{"formula": "Co7Ni3", "sg": "Amm2, No. 38", "case": "Ni_i defect", "xc": "r²SCAN", "lattice volume expansion due to a single nickel interstitial [Å^3]": 17.7, "M_tot(host cell + one Ni atom) − M_tot(host cell) [μ_B]": 1.05}